DFT results

r2SCAN meta-GGA run on SrPd2Ag2Al (Cmmm) finished: strontium 4d density of states at the Fermi energy per eV per strontium atom = 0.42, palladium 4d density of states at the Fermi energy per eV per palladium atom = 0.20, silver 4d density of states at the Fermi energy per eV per silver atom = 0.065, aluminum 3p density of states at the Fermi energy per eV per aluminum atom = 0.77
r2SCAN meta-GGA run on GaTi4N3 (P63/mmc, hexagonal) finished: gallium 4s density of states at the Fermi energy per eV per gallium atom = 0.006, gallium 4p density of states at the Fermi energy per eV per gallium atom = 0.035, titanium 3d density of states at the Fermi energy per eV per titanium atom = 0.31, nitrogen 2p density of states at the Fermi energy per eV per nitrogen atom = 0.022
r2SCAN meta-GGA run on Zr6CP2 (C2/m, monoclinic) finished: zirconium 4d density of states at the Fermi energy per eV per zirconium atom = 0.84, carbon 2p density of states at the Fermi energy per eV per carbon atom = 0.089, phosphorus 3p density of states at the Fermi energy per eV per phosphorus atom = 0.078
r2SCAN meta-GGA run on BaLaAuSi3 (Fmmm) finished: barium 5d density of states at the Fermi energy per eV per barium atom = 0.91, lanthanum 5d density of states at the Fermi energy per eV per lanthanum atom = 0.99, lanthanum 4f density of states at the Fermi energy per eV per lanthanum atom = 0.097, gold 5d density of states at the Fermi energy per eV per gold atom = 0.067, silicon 3p density of states at the Fermi energy per eV per silicon atom = 0.23
r2SCAN meta-GGA run on Y6Ni20P13 (P-6, hexagonal) finished: yttrium 4d density of states at the Fermi energy per eV per yttrium atom = 0.57, nickel 3d density of states at the Fermi energy per eV per nickel atom = 0.61, phosphorus 3p density of states at the Fermi energy per eV per phosphorus atom = 0.31
r2SCAN meta-GGA run on MnRh4Zn2Ge (P4/mmm) finished: manganese 3d density of states at the Fermi energy per eV per manganese atom = 0.37, rhodium 4d density of states at the Fermi energy per eV per rhodium atom = 0.63, zinc 3d density of states at the Fermi energy per eV per zinc atom = 0.012, germanium 4s density of states at the Fermi energy per eV per germanium atom = 0.034, germanium 4p density of states at the Fermi energy per eV per germanium atom = 0.14
r2SCAN meta-GGA run on ThRhGa (P-62m, hexagonal) finished: thorium 6d density of states at the Fermi energy per eV per thorium atom = 0.60, thorium 5f density of states at the Fermi energy per eV per thorium atom = 0.26, rhodium 4d density of states at the Fermi energy per eV per rhodium atom = 0.28, gallium 4s density of states at the Fermi energy per eV per gallium atom = 0.032, gallium 4p density of states at the Fermi energy per eV per gallium atom = 0.48
r2SCAN meta-GGA run on Y2Au4AlSi3 (P-4m2) finished: yttrium 4d density of states at the Fermi energy per eV per yttrium atom = 0.36, gold 5d density of states at the Fermi energy per eV per gold atom = 0.072, aluminum 3p density of states at the Fermi energy per eV per aluminum atom = 0.22, silicon 3p density of states at the Fermi energy per eV per silicon atom = 0.24
r2SCAN meta-GGA run on VFePt3 (C2/c, monoclinic) finished: vanadium 3d density of states at the Fermi energy per eV per vanadium atom = 1.20, iron 3d density of states at the Fermi energy per eV per iron atom = 0.81, platinum 5d density of states at the Fermi energy per eV per platinum atom = 0.36
r2SCAN meta-GGA run on LaAuInGa2 (Imm2) finished: gallium 4p density of states at the Fermi energy per eV per gallium atom = 0.19
r2SCAN meta-GGA run on Ti2Pt2Cu (P4/mbm, tetragonal) finished: titanium 3d density of states at the Fermi energy per eV per titanium atom = 0.99, platinum 5d density of states at the Fermi energy per eV per platinum atom = 0.22, copper 3d density of states at the Fermi energy per eV per copper atom = 0.15
r2SCAN meta-GGA run on MnAu3Zn4 (C2/m) finished: manganese 3d density of states at the Fermi energy per eV per manganese atom = 0.44, gold 5d density of states at the Fermi energy per eV per gold atom = 0.067, zinc 3d density of states at the Fermi energy per eV per zinc atom = 0.005
r2SCAN meta-GGA run on MoNiIr (Imm2, orthorhombic) finished: molybdenum 4d density of states at the Fermi energy per eV per molybdenum atom = 0.70, nickel 3d density of states at the Fermi energy per eV per nickel atom = 0.73, iridium 5d density of states at the Fermi energy per eV per iridium atom = 0.45
r2SCAN meta-GGA run on ZrPt12In3 (P4/mmm, tetragonal) finished: zirconium 4d density of states at the Fermi energy per eV per zirconium atom = 0.20, platinum 5d density of states at the Fermi energy per eV per platinum atom = 0.73, indium 5s density of states at the Fermi energy per eV per indium atom = 0.10, indium 5p density of states at the Fermi energy per eV per indium atom = 0.094
r2SCAN meta-GGA run on Y2NiSn2 (C2/m) finished: yttrium 4d density of states at the Fermi energy per eV per yttrium atom = 0.89, nickel 3d density of states at the Fermi energy per eV per nickel atom = 0.55, tin 5s density of states at the Fermi energy per eV per tin atom = 0.019, tin 5p density of states at the Fermi energy per eV per tin atom = 0.25
r2SCAN meta-GGA run on MnRh14Cu (P4/mmm, tetragonal) finished: manganese 3d density of states at the Fermi energy per eV per manganese atom = 0.53, rhodium 4d density of states at the Fermi energy per eV per rhodium atom = 1.28, copper 3d density of states at the Fermi energy per eV per copper atom = 0.58
r²SCAN+rVV10 run on La6PdTe2 (P-62m, hexagonal) finished: lanthanum 5d density of states at the Fermi energy per eV per lanthanum atom = 0.89, lanthanum 4f density of states at the Fermi energy per eV per lanthanum atom = 0.11, palladium 4d density of states at the Fermi energy per eV per palladium atom = 0.15, tellurium 5s density of states at the Fermi energy per eV per tellurium atom = 0.014, tellurium 5p density of states at the Fermi energy per eV per tellurium atom = 0.079
r²SCAN+rVV10 run on LaCuI (P-3m1, trigonal) finished: lanthanum 5d density of states at the Fermi energy per eV per lanthanum atom = 0.99, lanthanum 4f density of states at the Fermi energy per eV per lanthanum atom = 0.11, copper 3d density of states at the Fermi energy per eV per copper atom = 0.063, iodine 5p density of states at the Fermi energy per eV per iodine atom = 0.075
r²SCAN+rVV10 run on Sr2Pd2Bi (C2/c, monoclinic) finished: strontium 4d density of states at the Fermi energy per eV per strontium atom = 0.32, palladium 4d density of states at the Fermi energy per eV per palladium atom = 0.26, bismuth 6s density of states at the Fermi energy per eV per bismuth atom = 0.019, bismuth 6p density of states at the Fermi energy per eV per bismuth atom = 0.63
r2SCAN meta-GGA run on FeRuRh2Ir4 (P4/mmm, tetragonal) finished: iron 3d density of states at the Fermi energy per eV per iron atom = 0.59, ruthenium 4d density of states at the Fermi energy per eV per ruthenium atom = 1.36, rhodium 4d density of states at the Fermi energy per eV per rhodium atom = 1.00, iridium 5d density of states at the Fermi energy per eV per iridium atom = 0.87
r2SCAN meta-GGA run on Y3Ru2Sn (P4/mmm, tetragonal) finished: yttrium 4d density of states at the Fermi energy per eV per yttrium atom = 0.27, ruthenium 4d density of states at the Fermi energy per eV per ruthenium atom = 0.46, tin 5s density of states at the Fermi energy per eV per tin atom = 0.050, tin 5p density of states at the Fermi energy per eV per tin atom = 0.24
r2SCAN meta-GGA run on Y3TiGa12 (P4/mmm) finished: yttrium 4d density of states at the Fermi energy per eV per yttrium atom = 0.40, titanium 3d density of states at the Fermi energy per eV per titanium atom = 1.06, gallium 4s density of states at the Fermi energy per eV per gallium atom = 0.099, gallium 4p density of states at the Fermi energy per eV per gallium atom = 0.23
r2SCAN meta-GGA run on YMnGe (P4/nmm, tetragonal) finished: yttrium 4d density of states at the Fermi energy per eV per yttrium atom = 0.33, manganese 3d density of states at the Fermi energy per eV per manganese atom = 0.31, germanium 4s density of states at the Fermi energy per eV per germanium atom = 0.004, germanium 4p density of states at the Fermi energy per eV per germanium atom = 0.041
r2SCAN meta-GGA run on SmRhZn (Pnma, orthorhombic) finished: samarium 5d density of states at the Fermi energy per eV per samarium atom = 0.60, rhodium 4d density of states at the Fermi energy per eV per rhodium atom = 0.29, zinc 3d density of states at the Fermi energy per eV per zinc atom = 0.008
r2SCAN meta-GGA run on V5W2Mo5 (C2/m, monoclinic) finished: vanadium 3d density of states at the Fermi energy per eV per vanadium atom = 0.71, tungsten 5d density of states at the Fermi energy per eV per tungsten atom = 0.31, molybdenum 4d density of states at the Fermi energy per eV per molybdenum atom = 0.32
r2SCAN meta-GGA run on SrNiPdGa (R3m, rhombohedral) finished: strontium 4d density of states at the Fermi energy per eV per strontium atom = 0.33, nickel 3d density of states at the Fermi energy per eV per nickel atom = 0.57, palladium 4d density of states at the Fermi energy per eV per palladium atom = 0.22, gallium 4s density of states at the Fermi energy per eV per gallium atom = 0.042, gallium 4p density of states at the Fermi energy per eV per gallium atom = 0.52
r2SCAN meta-GGA run on SrAg3Ge (I4mm, tetragonal) finished: strontium 4d density of states at the Fermi energy per eV per strontium atom = 0.49, silver 4d density of states at the Fermi energy per eV per silver atom = 0.060, germanium 4s density of states at the Fermi energy per eV per germanium atom = 0.075, germanium 4p density of states at the Fermi energy per eV per germanium atom = 0.64
r2SCAN meta-GGA run on Mg8Ir2Bi3 (Cmmm, orthorhombic) finished: iridium 5d density of states at the Fermi energy per eV per iridium atom = 0.28, bismuth 6s density of states at the Fermi energy per eV per bismuth atom = 0.020, bismuth 6p density of states at the Fermi energy per eV per bismuth atom = 0.62
r2SCAN meta-GGA run on Y3CoIn3Ge2 (P-62m, hexagonal) finished: yttrium 4d density of states at the Fermi energy per eV per yttrium atom = 0.40, cobalt 3d density of states at the Fermi energy per eV per cobalt atom = 0.31, indium 5s density of states at the Fermi energy per eV per indium atom = 0.014, indium 5p density of states at the Fermi energy per eV per indium atom = 0.10, germanium 4s density of states at the Fermi energy per eV per germanium atom = 0.009, germanium 4p density of states at the Fermi energy per eV per germanium atom = 0.073
r²SCAN+rVV10 run on Sr2Bi4Sb (Fmmm) finished: strontium 4d density of states at the Fermi energy per eV per strontium atom = 0.26, bismuth 6s density of states at the Fermi energy per eV per bismuth atom = 0.037, bismuth 6p density of states at the Fermi energy per eV per bismuth atom = 0.54, antimony 5s density of states at the Fermi energy per eV per antimony atom = 0.057, antimony 5p density of states at the Fermi energy per eV per antimony atom = 0.66
r2SCAN meta-GGA run on Ti3Cu4Si2 (P-62m, hexagonal) finished: titanium 3d density of states at the Fermi energy per eV per titanium atom = 0.96, copper 3d density of states at the Fermi energy per eV per copper atom = 0.12, silicon 3p density of states at the Fermi energy per eV per silicon atom = 0.091
r2SCAN meta-GGA run on Y2FeIr3 (R-3m, rhombohedral) finished: yttrium 4d density of states at the Fermi energy per eV per yttrium atom = 0.30, iron 3d density of states at the Fermi energy per eV per iron atom = 0.59, iridium 5d density of states at the Fermi energy per eV per iridium atom = 0.44